Formula & Symmetry & System & Method & Result \\
\hline
Ba$_3$Sr$_2$Pd$_2$ intermetallic & #12 & - & DFT (r2SCAN) & elastic shear modulus 7.8 GPa; E 20.1 GPa; Poisson's ratio σ 0.28; ρ 4.49 g/cm^3; inverse volume compressibility 14.7 GPa; universal anisotropy index A^U 0.79 \\
BaSnO2 & P21/c & (100) surface, ending in Sn over O, from the bulk band edges & hybrid DFT (HSE06) & VBM depth below vacuum 4.52 eV \\
CaAgAu$_2$Ga$_2$ intermetallic & #164 & - & DFT (r2SCAN) & Ga 4p orbital occupancy per atom 2.6; normalized first moment of the occupied Ga 4p projected density of states about E$_F$ -3.21 eV \\
alpha-KHoW$_2$O$_8$ & - & - & DFT (r2SCAN) & electron effective mass 4.00 mₑ \\
MgHf$_5$Rh$_6$ intermetallic & #71 & - & DFT (r2SCAN) & N_5d(E$_F$) of Hf in states/(eV·Hf atom) 0.57; N_4d(E$_F$) of Rh in states/(eV·Rh atom) 0.48 \\
PdPt$_2$Au$_8$ intermetallic & #12 & - & DFT (r2SCAN) & plasma energy ħω_p 5.37 eV; rms band velocity at the Fermi level 8.17 ×10⁵ m/s; ρ·λ 15.0 ×10⁻¹⁶ Ω m²; lowest free-carrier plasma energy 4.85 eV; largest intraband plasma frequency 6.15 eV; ρ$_{0λ}$ along the best axis 12.1 ×10⁻¹⁶ Ω m² \\
AlGeTe & #166 & - & r2SCAN+rVV10 & B/G ratio 1.54; longitudinal sound velocity v$_L$ 3.67 km/s; shear wave velocity 2.17 km/s; average sound velocity 2.40 km/s; Debye characteristic temperature 235 K; κ$_{min}$ 0.48 W m-1 K-1 \\
KCl(001) (rock salt structure)/Au(111) interface & - & - & r2SCAN+rVV10 with HSE06 band edges & Schottky barrier Φ$_n$ 3.84 eV \\
TiCrPt6 & P4/mmm & - & DFT (r2SCAN) & Ti 3d orbital occupancy per atom 2.7; normalized first moment of the occupied Ti 3d projected density of states about E$_F$ -3.06 eV; Cr 3d orbital occupancy per atom 4.9; normalized first moment of the occupied Cr 3d projected density of states about E$_F$ -1.82 eV; Pt 5d orbital occupancy per atom 8.9; normalized first moment of the occupied Pt 5d projected density of states about E$_F$ -3.73 eV \\
scheelite CeNbO$_4$ & - & - & r2SCAN+U & valence-band hole effective mass within the ab plane 21 mₑ; m$_h$* along c 21 mₑ \\
Sn$_2$SSe$_3$ & #2 & - & rev-vdW-DF2 & cell volume per atom 26.8 Å³ per atom \\
C$_2$H$_4$F$_2$O$_6$Pb$_2$S$_2$ & #15 & - & r2SCAN+rVV10 shifted to the HSE06 gap & refractive index n (λ → ∞) 1.79; ε$_{inf}$ 3.22; optical constant n at 589 nm 1.82; long-wavelength birefringence 0.018; optical birefringence at 589 nm 0.019; constringence 43 \\
Ca$_4$BiSeSI & #119 & - & hybrid DFT (HSE06) & orientationally averaged effective hole mass (harmonic average) 0.446 mₑ \\
KGdZnTe$_3$ (potassium gadolinium zinc telluride) & #63 & - & r2SCAN+rVV10 & unsigned on-site spin magnetic moment (Gd, w/ SOC) 6.99 μB \\
PbPo$_{0.514}$Se$_{0.486}$ & #225 & chemically disordered alloy & hybrid DFT (HSE06) & computed band gap bowing parameter -0.32 eV \\
Zr$_2$Zn$_2$InAl intermetallic & #187 & - & DFT (r2SCAN) & avg. Bader charge (Zr) 1.18 e; avg. Bader charge (Zn) -0.89 e; avg. Bader charge (In) -0.68 e; avg. Bader charge (Al) 0.10 e \\